Simulation summary

[r2SCAN+rVV10 shifted to the HSE06 gap] rhombohedral In₄HgP₄S (R3m): refractive index at long wavelengths = 2.98, electronic permittivity = 8.90, refractive index at 589 nm = 3.28, birefringence at long wavelengths = 0.052, birefringence at 589 nm = 0.108, onset of direct absorption at 1 per μm = 1.26 eV